Computed values

r2SCAN with HSE06 band edges run on C in Fd-3m, I on C's site finished: emission bandwidth at 300 K for electron capture by a center of charge +2 = 0.48 eV
r2SCAN+U run on Na2CeMnO4 in P2/m finished: magnetic moment per atom = 0.00 μ_B/atom